Calculated properties

Crystal; Space group; Case; Method; Remark; Result; experimental value
rhombohedral Ba1 Pb1 S2; R-3m, #166; -; r2SCAN+rVV10; -; ΔEf -1.54 eV/atom; -
HfZrN2Se; P-6m2; -; DFT-r2SCAN; -; "crystal density 8.27 g/cm^3; decomposition energy ΔEd (compound minus competing phases) 1 meV per atom; E_coh 6.72 eV/atom"; -
lanarkite (Pb2O(SO4)); -; -; DD-r2SCANH with spin-orbit coupling; -; energy by which the lowest direct gap exceeds the band gap with the DD-r2SCANH functional 0.19 eV; -
CsTaI6; R-3; -; DFT-r2SCAN; -; ΔEf -0.88 eV/atom; -
LaMn7O12; Im-3; double counting: following, kelvin: 600; PBEsol+DMFT at 600 K; -; "magnetic-ion contribution to the states at the poorer edge of the DMFT gap (0 if there is no gap or a wide band sets it) 0.0 %; mean long-time local moment on manganese in dynamical mean-field theory 3.9 μB"; -
tetragonal Cl4 Mg5 Na4 Se5; I4/mmm, #139; -; DFT-r2SCAN; -; magnetic moment per atom 0.00 μ_B/atom; -
SnGeSe2; Pmc21; sheet, 4 layers; rev-vdW-DF2; doubtful; energy of cleavage 0.53 J m⁻²; -
trigonal C2 Hf1 Ta1; P-3m1, #164; -; DFT (LDA); -; "C13 130.1 GPa; C33 710.7 GPa; C44 129.5 GPa; Hill-averaged Poisson ratio 0.245; speed of sound (longitudinal, polycrystalline) 6.202 km s⁻¹; polycrystalline shear wave velocity 3.606 km s⁻¹"; -
trigonal Ag3 O1; P-31m, #162; -; phonons alone in PBEsol, at 300 K; -; electron mean free path at room temperature 11.6 nm; -
zinc-blende ZnSe; F-43m, #216; ε_biax = +2% in the (111) plane, all other strains zero; DFT-PBE; -; calculated E_gap 0.89 eV; ZnSe (F-43m): band gap = 2.7 eV (p-type)
orthorhombic Au2 Cs2 Hg1; Ibam, #72; -; DFT-PBE; -; "crystal density 6.45 g/cm^3; E_coh 1.82 eV/atom"; -
Cu4WSe5; I-4; -; r2SCAN+rVV10; -; volume 21.7 A^3/atom; -